DFT results

## Sr2PdO3(001) (Immm) with a NaTmS2(0001) (R-3m) overlayer
r²SCAN+rVV10 with HSE06 band edges results
remark: 4f levels left out
valence offset (film less substrate): -0.88 eV
conduction offset (film less substrate): 0.26 eV

## InP(111)B (F-43m) with an AlAs(111)A (F-43m) overlayer, lattice match 3
r²SCAN+rVV10 results
remark: not checked against measurements
valence offset (film less substrate): -0.21 eV
conduction offset (film less substrate): 0.41 eV

## AlP(100) (F-43m) with a RuAl2(001) (Fddd) overlayer
r²SCAN+rVV10 with HSE06 band edges results
valence offset (film less substrate): 1.72 eV
conduction offset (film less substrate): 0.0523 eV

## Fm-3m NaCl(100) on P3121 Te(10-10)
r²SCAN+rVV10 with HSE06 band edges results
valence offset (film less substrate): -2.91 eV
conduction offset (film less substrate): 3.36 eV